Compound  Space group  Theory  Reflectivity for light of wavelength 450 nm [%]  Reflectivity for light of wavelength 550 nm [%]  Reflectivity for light of wavelength 633 nm [%]  Reflectivity for light of wavelength 650 nm [%]
Hf5ZrN6  #12  r2SCAN  85  93  95  95
YGaAl4  Immm  r2SCAN  74  69  71  71
RhPt2Ag  #166  r2SCAN  64  72  73  74
Bi3Sb2Te2  C2/m  r2SCAN+rVV10  60  59  59  58
CaMg4  #87  r2SCAN  79  82  84  84
TaPd4Zn5  #123  r2SCAN  50  61  63  64
TiTa2B6  P6/mmm  r2SCAN  47  62  65  65
Ba2ZnGa7  #115  r2SCAN  60  58  58  57
Mn2GaS4  #227  r2SCAN  24  18  8  16
Ca3Mg4  #176  r2SCAN  69  80  81  81
CuNb4C2S4  #156  r2SCAN+rVV10  42  37  39  37
Ta2Zn3Al  #194  r2SCAN  50  50  50  50